First-principles data

Calculations on Rb2Cu3NpF12 in C2 with r²SCAN+U+rVV10 yield a Rb 4p electron count per atom (filled states) of 6.0, a barycentre of the filled part of the Rb 4p band referenced to the valence band edge E_v of -9.54 eV, a Cu 3d electron count per atom (filled states) of 9.1, a barycentre of the filled part of the Cu 3d band referenced to the valence band edge E_v of -4.11 eV, a Np 6d electron count per atom (filled states) of 1.1 and a barycentre of the filled part of the Np 6d band referenced to the valence band edge E_v of -4.99 eV.
With r2SCAN, we obtain for Ca2HfTiAs4 in P2/m a Hf 5d electron count per atom (filled states) of 2.8, a Ti 3d electron count per atom (filled states) of 2.7, an occupied Ti 3d band center relative to the Fermi level of -2.43 eV, an As 4s electron count per atom (filled states) of 1.7, an occupied As 4s band center relative to the Fermi level of -10.66 eV and an As 4p electron count per atom (filled states) of 4.2.
With r²SCAN+rVV10, we obtain for C6H18Cl4CoN2 in P-1 a N 2p electron count per atom (filled states) of 3.7, a barycentre of the filled part of the N 2p band referenced to the valence band edge E_v of -8.45 eV, a H 1s electron count per atom (filled states) of 0.6, a barycentre of the filled part of the H 1s band referenced to the valence band edge E_v of -6.05 eV, a Co 3d electron count per atom (filled states) of 7.3 and a barycentre of the filled part of the Co 3d band referenced to the valence band edge E_v of -2.10 eV.
With r2SCAN, we obtain for ordered Pt3In0.5Ga0.5 in P4/mmm a Pt 5d electron count per atom (filled states) of 8.9, an occupied Pt 5d band center relative to the Fermi level of -3.28 eV, an In 5s electron count per atom (filled states) of 1.2, an occupied In 5s band center relative to the Fermi level of -6.34 eV, an In 5p electron count per atom (filled states) of 2.1 and an occupied In 5p band center relative to the Fermi level of -4.74 eV.
Calculations on α-potassium octahydrotriborate with r2SCAN yield a K 3p electron count per atom (filled states) of 6.0, a barycentre of the filled part of the K 3p band referenced to the valence band edge E_v of -11.63 eV, a B 2p electron count per atom (filled states) of 2.6, a barycentre of the filled part of the B 2p band referenced to the valence band edge E_v of -2.04 eV, a H 1s electron count per atom (filled states) of 0.9 and a barycentre of the filled part of the H 1s band referenced to the valence band edge E_v of -2.72 eV.
With r²SCAN+rVV10, we obtain for K5AuAs2 in P63/mmc a K 3p electron count per atom (filled states) of 6.0, a barycentre of the filled part of the K 3p band referenced to the valence band edge E_v of -14.93 eV, an Au 5d electron count per atom (filled states) of 9.7, a barycentre of the filled part of the Au 5d band referenced to the valence band edge E_v of -3.96 eV, an As 4s electron count per atom (filled states) of 1.8 and a barycentre of the filled part of the As 4s band referenced to the valence band edge E_v of -9.51 eV.
Calculations on ordered PtGe0.5Si0.5 in Pmc21 with r2SCAN yield a Pt 5d electron count per atom (filled states) of 8.9, an occupied Pt 5d band center relative to the Fermi level of -4.75 eV, a Ge 4s electron count per atom (filled states) of 1.5, an occupied Ge 4s band center relative to the Fermi level of -9.76 eV, a Ge 4p electron count per atom (filled states) of 2.7 and an occupied Ge 4p band center relative to the Fermi level of -5.04 eV.
With r2SCAN, we obtain for Na3H2F in C2/c a H 1s electron count per atom (filled states) of 1.6, a barycentre of the filled part of the H 1s band referenced to the valence band edge E_v of -0.79 eV, a F 2p electron count per atom (filled states) of 5.8 and a barycentre of the filled part of the F 2p band referenced to the valence band edge E_v of -3.77 eV.
Calculations on Sr3Ga2HfO8 in P-3m1 with r2SCAN yield a Ga 4s electron count per atom (filled states) of 0.5, a barycentre of the filled part of the Ga 4s band referenced to the valence band edge E_v of -5.46 eV, a Ga 4p electron count per atom (filled states) of 0.8, a barycentre of the filled part of the Ga 4p band referenced to the valence band edge E_v of -3.04 eV, a Hf 5d electron count per atom (filled states) of 1.8 and a barycentre of the filled part of the Hf 5d band referenced to the valence band edge E_v of -3.34 eV.
Calculations on C12H16MoO6S4 in P-1 with r²SCAN+rVV10 yield an O 2p electron count per atom (filled states) of 4.6, a barycentre of the filled part of the O 2p band referenced to the valence band edge E_v of -4.50 eV, a S 3p electron count per atom (filled states) of 2.9 and a barycentre of the filled part of the S 3p band referenced to the valence band edge E_v of -3.51 eV.
With r2SCAN, we obtain for Sc6NiRh2 in Fmmm a Sc 3d electron count per atom (filled states) of 1.8, an occupied Sc 3d band center relative to the Fermi level of -1.64 eV, a Ni 3d electron count per atom (filled states) of 8.8, an occupied Ni 3d band center relative to the Fermi level of -2.16 eV, a Rh 4d electron count per atom (filled states) of 8.4 and an occupied Rh 4d band center relative to the Fermi level of -2.90 eV.
Calculations on ordered Hf0.75Zr0.25O2 in I-42m with r2SCAN yield a Hf 5d electron count per atom (filled states) of 1.6, a barycentre of the filled part of the Hf 5d band referenced to the valence band edge E_v of -3.20 eV, a Zr 4d electron count per atom (filled states) of 1.7, a barycentre of the filled part of the Zr 4d band referenced to the valence band edge E_v of -3.14 eV, an O 2p electron count per atom (filled states) of 4.9 and a barycentre of the filled part of the O 2p band referenced to the valence band edge E_v of -2.18 eV.
With r2SCAN, we obtain for NaCr2CmO8 in I-4m2 an O 2p electron count per atom (filled states) of 4.7 and a barycentre of the filled part of the O 2p band referenced to the valence band edge E_v of -2.52 eV.
With r2SCAN, we obtain for La2Ge in P-62m a Ge 4p electron count per atom (filled states) of 3.0 and an occupied Ge 4p band center relative to the Fermi level of -1.70 eV.
With r2SCAN, we obtain for ThMo6S8 in R-3 a Th 6d electron count per atom (filled states) of 2.2, a Th 5f electron count per atom (filled states) of 0.7, a barycentre of the filled part of the Th 5f band referenced to the valence band edge E_v of -2.50 eV, a Mo 4d electron count per atom (filled states) of 5.2, a barycentre of the filled part of the Mo 4d band referenced to the valence band edge E_v of -2.65 eV and a S 3p electron count per atom (filled states) of 4.5.
With r2SCAN, we obtain for MgAg4Ga3 in C2/m an Ag 4d electron count per atom (filled states) of 9.8, an occupied Ag 4d band center relative to the Fermi level of -5.30 eV, a Ga 4s electron count per atom (filled states) of 1.4, an occupied Ga 4s band center relative to the Fermi level of -6.08 eV, a Ga 4p electron count per atom (filled states) of 2.4 and an occupied Ga 4p band center relative to the Fermi level of -3.60 eV.